First-principles data

We ran r²SCAN on monoclinic gallium aluminum nitride (Ga3AlN4) [Pm] and found that its F_vib(50 K) is 83 meV per atom, its F_vib(100 K) is 83 meV per atom, its F_vib(200 K) is 77 meV per atom, its F_vib(298 K) is 65 meV per atom, its F_vib(600 K) is -4 meV per atom and its F_vib(1000 K) is -148 meV per atom. We ran r²SCAN on triclinic Cs2Sb2Se3Te [P1] and found that its hole effective mass m_h* harmonically averaged over directions is 2.406 m_0. We ran r2SCAN+rVV10 on the ZnSnF6(11-20) (R-3)/TiO2(100) (P4_2/mnm) interface and found that its work of interfacial separation is 1.64 J/m², its minimum distance across the interface d_min is 1.92 Å and its interface dipole (ID) is 0.913 eV. When orthorhombic SSeTe4Zn6 [I222] is calculated with PET-OMat-S+D3(BJ) (machine-learned potential), the frequency of the lowest Γ-point optical mode (negative values denote imaginary frequencies) is 50.08 1/cm. When substitutional Si on the Sb site in tetragonal AgCu2S4Sb [I-42m] (defect formation energy minimized over growth conditions) is calculated with r2SCAN with HSE06 band edges (remark: further charges may be stable), the formation energy (E_F = E_g/2) is 0.24 eV. We ran r2SCAN+rVV10 on monoclinic barium scandium neptunium selenide (Ba2ScNpSe6) [P2_1/c] and found that its magnitude of the Np spin magnetic moment with spin-orbit coupling is 2.35 μB. When an Ag-on-Sc antisite in 3R-AgO2Sc (chemical potential limit: equilibrium with host decomposition phases) is calculated with r2SCAN with HSE06 band edges, the formation energy (charge -1, Fermi level at VBM) is 2.75 eV and the formation energy (charge -2, Fermi level at VBM) is 4.69 eV. When Cl migration by the interstitial mechanism in BAs (zinc-blende, charge -1) is calculated with CCSD(T) embedded in RPA+ (remark: this method missed its lab check), the three-dimensional diffusion barrier is 1.76 eV. We ran r2SCAN+rVV10 with HSE06 band edges on Mg on In's site in ZnIn2TeSe3 [P1] (site 1a at 0.49 0.52 0.0, in the growth that favours it most) (remark: further charges may be stable) and found that its formation energy (E_F = E_g/2) is 0.65 eV. We ran r²SCAN on the (10-11) surface of YMg2Ni9 [R-3m] (ending in half a plane of Y over Ni) and found that its shift of the outer Y atoms toward the vacuum, relative to the slab midplane is -0.18 Å. We ran r2SCAN+rVV10 with HSE06 band edges on a Bi-on-F antisite in monoclinic calcium bismuth fluoride (Ca2BiF) [P2_1/c] and found that its number of unpaired electrons in the +2 charge state is 0.00, its number of unpaired electrons in the +1 charge state is 1, its number of unpaired electrons in the 0 charge state is 0.00 and its number of unpaired electrons in the -1 charge state is 1. We ran r²SCAN on tetragonal intermetallic Pd15AuIn4 [P4/mmm] and found that its maximum ρλ over the transport axes is 18.5 ×10⁻¹⁶ Ω m². When 1L PdS2 in contact with TaN(100) is calculated with r2SCAN+rVV10 (remark: the sheet didn't stay whole), the equilibrium interlayer distance d_eq is 2.468 Å and the work function Φ of the contact is 3.097 eV. When Mn in dilute solid solution in tetragonal magnesium palladium phosphide (MgPd5P) [P4/mmm] is calculated with r²SCAN (remark: it replaces Mg), the solution energy at the solubility limit is 0.02 eV, the volume change is -1.0 Å³ per solute atom and the magnetic moment of the solute atom is 4.2 μB. When tetragonal intermetallic BaMgAu [P4/nmm] is calculated with r2SCAN+rVV10, the cell volume per atom is 29.4 Å³/atom. When pyroxene CaGe2MnO6 is calculated with r2SCAN+U, the electron effective mass is 0.40 m_0. We ran HSE06 with spin–orbit coupling on conduction electrons in monoclinic MoO6Y2 (remark: The electrons are so heavy that they may hop rather than move in bands, which the calculation assumes) and found that its maximum PF/τ at 300 K is 5.2 ×10¹⁰ W/(m K² s) and its maximum PF/τ at 600 K is 6.0 ×10¹⁰ W/(m K² s). When In2CrZr2S6 [C2/m] is calculated with r²SCAN, the Curie-Weiss temperature θ_CW is 0.73 K. We ran r²SCAN on tetragonal nickel zinc arsenide (Ni7ZnAs2) [I4/mmm] and found that its CIELAB lightness L* is 82, its a* value is 0.00, its CIELAB b* (+ yellow, − blue) is 7 and its chroma C* is 7. When the W(100) (Pm-3n)/ScAlN2(010) (Pmc2_1) [wurtzite (10-10)] interface is calculated with r2SCAN+rVV10, the minimum distance across the interface d_min is 1.93 Å and the interface dipole (ID) is 2.25 eV. We ran r²SCAN on tetragonal intermetallic MoCrW [P-4m2] and found that its electronic density of states near the Fermi level (within about 0.4 eV) is 1.140 states/eV per atom. We ran HSE06 on Cs4NaPa3Se8 [R-3m] (remark: HSE06 closes the semilocal gap, though in our runs on magnetic salts it nearly always widened so narrow a gap, so its electrons may have settled in another state) and found that its calculated band-gap energy is 0.00 eV. We ran r²SCAN on triclinic Ga2O12Se4Sr [P-1] and found that its nearest-neighbour bond length d(Se–O) is 1.69 Å, its nearest-neighbour bond length d(Ga–O) is 1.93 Å and its nearest-neighbour bond length d(Sr–O) is 2.57 Å. We ran r2SCAN+rVV10 on tetragonal AtBr7Cs2 [I4/mmm] and found that its principal component of the electric field gradient at the cesium site is 0.32 ×10²¹ V/m², its (V_xx − V_yy)/V_zz at the Cs site is 0.00, its Cs quadrupolar coupling constant C_Q (absolute value) is 0.026 MHz, its highest Cs NQR frequency is 0.006 MHz, its principal component of the electric field gradient at the astatine site is -310 ×10²¹ V/m² and its (V_xx − V_yy)/V_zz at the At site is 0.00.